Compound & Symmetry & Method & Result \\
\hline
VHf3C4 & No. 221 & r²SCAN & unit-cell volume (8 atoms) 93.28 Å³ \\
SnIn3 & No. 225 & GGA-PBEsol & cell volume 416.4 Å³; number of formula units Z 4 \\
In6Pd2Rh & No. 164 & GGA-PBEsol & conventional cell volume (9 atoms) 190.4 Å³; volume per atom 21.15 Å³ \\
ZrNb2CN2 & P-3m1 & GGA-PBEsol & unit cell volume 66.61 Å³; number of atoms in the cell 6 \\
SrBaSeSO8 & No. 156 & PET-OMAD-S (machine-learned potential) & unit cell volume (12 atoms) 211.6 Å³; volume per atom 17.63 Å³ \\
tetragonal TiSrO3 & No. 140 & SevenNet-0+D3(BJ) (machine-learned potential) & volume of the conventional unit cell 240.0 Å³; number of atoms in the cell 20 \\
CoF3 & No. 227 & r2SCAN+rVV10 & conventional cell volume (Z = 16) 1009 Å³; volume per atom 15.76 Å³ \\
ZnCo7B4 & No. 65 & r²SCAN & unit cell volume 421.4 Å³; number of formula units Z 4 \\
AlGa5Sb4As2 & No. 8 & PET-OMat-S (machine-learned potential) & cell volume 668.7 Å³; number of formula units Z 2; volume per atom 27.86 Å³ \\
Ca2MoO5 & C2 & r2SCANh & cell volume V 239.4 Å³; number of formula units Z 2 \\
Cu2ZnSiS4 & Pmn21 & r2SCANh & unit cell volume (16 atoms) 287.5 Å³ \\
HfTiCO & No. 123 & LDA & unit-cell volume 41.90 Å³; number of atoms in the cell 4; volume per atom 10.47 Å³ \\